Computed values

With r²SCAN, we obtain for a (201̄) slab of YAM (Y₄Al₂O₉) a γ_surf of 1.3 J m-2. With r²SCAN, we obtain for NaCO₂Cl (No. 12) a Bader partial charge averaged over Na sites of 0.89 e, a Bader partial charge averaged over C sites of 2.40 e, a Bader partial charge averaged over O sites of -1.22 e and a Bader partial charge averaged over Cl sites of -0.86 e.